Simulation summary

Calculations on Rb3Tm2ScTe6 in C2/m with r2SCAN+rVV10 shifted to the HSE06 gap yield an index of refraction at 589 nm for light polarized perpendicular to the ab-plane of 2.57, a refractive index along the b axis at 589 nm of 2.87 and a RI at 589 nm (along a) of 2.87.
Calculations on Y3WO7 in C2221 with r2SCAN+U yield a bulk modulus of 163 GPa.
With r2SCAN, we obtain for KNaZnH4 in P21/m a conduction-band effective mass at 11° from the c axis of 0.55 mₑ, an electron m* (∥ b) of 0.62 mₑ and a m_n* at 11° to the bc-plane normal of 1.1 mₑ.
Calculations on Ti2TaW5 in C2/m (biaxial ε_∥ = +4.5%, (001) plane) with PET-OMAD-S (machine-learned potential) yield a lowest optical phonon frequency at Γ (imaginary shown as negative) of 105.4 cm⁻¹.